DFT results

Task: estimate the r2SCAN result for the Ti₅Sn₃/4H-SiC(0001) interface.
Answer: interface energy 1.60 J/m²

Task: estimate the LDA result for Mg2SCl2 (space group R-3m).
Answer: lowest optical phonon at the zone centre (negative if imaginary) 108.8 cm⁻¹

Q: What does r2SCAN give for Zr4ZnGa (space group I422)?
A: The states at the Fermi level is 0.67 per eV per atom.

Q: What does PET-OMat-S (machine-learned potential) give for WMo2Pt2 (space group I4mm)?
A: The volume is 15.8 Å³ per atom.